DFT results

monoclinic HfO₂, magnesium–strontium defect pair (Mg_Hf–Sr_Hf) / HSE06 (remark: the host may rearrange around Mg_Hf–Sr_Hf(+1); a lower state of Mg_Hf–Sr_Hf(+1) may be missing) / M_tot (q = +1) 1 μ_B
corundum (Al₂O₃), hafnium–hafnium defect pair (Hf_Al–Hf_Al) / HSE06 (remark: another spin is within 0.1 eV) / M_tot (q = 0) 2 μ_B
bixbyite In₂O₃ (space group No. 206), germanium–fluorine defect pair (Ge_In–Fᵢ) / HSE06 (remark: Ge_In–F_i can rearrange into a lower defect) / M_tot (q = +1) 1 μ_B / M_tot (q = 0) 0 μ_B
cubic BN, vacancy–hydrogen defect pair (V_B–Hᵢ) / HSE06 / M_tot (q = +1) 1 μ_B / M_tot (q = 0) 2 μ_B / M_tot (q = -1) 1 μ_B / M_tot (q = -2) 0 μ_B
gallium nitride (GaN), carbon–iron defect pair (C_Ga–Fe_Ga) / HSE06 / M_tot (q = +2) 4 μ_B / M_tot (q = +1) 5 μ_B / M_tot (q = 0) 4 μ_B
hafnium zirconium oxide (HfZrO₄) (space group No. 7), strontium–tantalum defect pair (Sr_Hf–Ta_Hf), an ordered alloy / HSE06 (remark: some electrons of Sr_Hf–Ta_Hf(-5) may be the host's own; Sr_Hf–Ta_Hf(-5) may not be converged) / M_tot (q = -5) 0 μ_B
Si, arsenic–antimony defect pair (As_Si–Sb_Si) / HSE06 / M_tot (q = +2) 0 μ_B / M_tot (q = +1) 1 μ_B / M_tot (q = 0) 0 μ_B
4H-SiC, carbon–nitrogen defect pair (C_Si–Nᵢ) / HSE06 (remark: C_Si–N_i(-1) can rearrange into a lower defect; C_Si–N_i can rearrange into a lower defect) / M_tot (q = -1) 0 μ_B